Calculations on ZrVMoGa$_4$ (space group I$\bar{4}$m2) with HSE06 hybrid DFT yield an average DOS within approximately ±0.2 eV of the Fermi level of 0.406 states/eV per atom.

With DFT (PBEsol), we obtain for La4RuZn3 (space group Pmm2) an average DOS within approximately ±0.2 eV of the Fermi level of 0.957 states/eV per atom, a Voigt–Reuss–Hill shear modulus of 7.64 GPa, a Young's modulus (Voigt–Reuss–Hill average) of 21.84 GPa, an isotropic Poisson ratio (VRH) of 0.430, a longitudinal wave speed c$_L$ in a polycrystal of 2.968 km s⁻¹ and a S-wave velocity of the polycrystalline material of 1.039 km s⁻¹.

With r2SCAN+SOC, we obtain for the MgLaCu$_2$Al(100) surface (space group I$\bar{4}$m2) (film 6.2 angstroms in thickness) (remark: doubtful) an average DOS within approximately ±0.2 eV of the Fermi level of 0.865 states/eV per atom.

With DFT-LDA, we obtain for 1T-ZrTe2 (space group P-3m1) (+1.5% uniaxial strain along [1-100]) an average DOS within approximately ±0.2 eV of the Fermi level of 0.318 states/eV per atom, a Fermi-surface average of v$_F$ of 4.204 10⁵ m/s, an energy relative to the unstrained structure of 1.460 meV/atom and a uniaxial stress (tension positive) of 1.111 GPa.

With WC, we obtain for the LaCoSb$_2$(100) surface (space group P4/nmm) (film 10.9 angstroms in thickness) an average DOS within approximately ±0.2 eV of the Fermi level of 0.633 states/eV per atom, a near-E$_F$ spin polarization of 2.94 % and a maximum site-projected spin moment of 0.981 Bohr magnetons.

Calculations on PtSbSe (space group Pmn2$_1$) with DFT-LDA yield an average DOS within approximately ±0.2 eV of the Fermi level of 0.496 states/eV per atom, a Voigt–Reuss–Hill shear modulus of 33.48 GPa, a Young's modulus (Voigt–Reuss–Hill average) of 92.03 GPa, a ΔE (vs. P213 phase) of 49.20 meV/atom, an isotropic Poisson ratio (VRH) of 0.375 and a longitudinal wave speed c$_L$ in a polycrystal of 4.093 km s⁻¹.

Calculations on the ScRuNiSi$_2$(100) surface (space group I$\bar{4}$m2) (film 11.5 angstroms in thickness) with DFT-LDA yield an average DOS within approximately ±0.2 eV of the Fermi level of 0.544 states/eV per atom.

With r2SCAN+D3(BJ), we obtain for Hf2VS6 (space group R-3) (at 3 GPa) (remark: doubtful: the run may have ended in a false, metastable or unconverged electronic or spin state) an average DOS within approximately ±0.2 eV of the Fermi level of 0.477 states/eV per atom, a near-E$_F$ spin polarization of 93.38 % and a maximum site-projected spin moment of 1.247 Bohr magnetons.

Calculations on the (001) surface of NiCu3 (space group Pmmn) (8.6 Å film) with r2SCAN+rVV10 yield an average DOS within approximately ±0.2 eV of the Fermi level of 0.441 states/eV per atom.

Calculations on WPt$_2$ (space group Immm) (+3% (001) biaxial strain, out-of-plane dimension fixed) with OFR2 yield an average DOS within approximately ±0.2 eV of the Fermi level of 0.592 states/eV per atom, a Fermi-surface average of v$_F$ of 5.264 10⁵ m/s, an energy relative to the unstrained structure of 57.97 meV/atom and a ⟨σ$_∥$⟩ (tension positive) of 19.12 GPa.

Calculations on TiAu$_3$ (space group Pmmn) with DFT (PBEsol) yield an average DOS within approximately ±0.2 eV of the Fermi level of 0.647 states/eV per atom.

Calculations on the CoPd(11$\bar{2}$0) surface (space group P$\bar{6}$m2) (film 4.0 angstroms in thickness) with HSE06 hybrid DFT (remark: doubtful: the cells may be in different spin or electronic states, so their differences needn't come from the stated change) yield an average DOS within approximately ±0.2 eV of the Fermi level of 0.161 states/eV per atom and a near-E$_F$ spin polarization of 4.18 %.

Calculations on MgLa$_2$ (space group Cmcm) with TM yield an average DOS within approximately ±0.2 eV of the Fermi level of 1.146 states/eV per atom.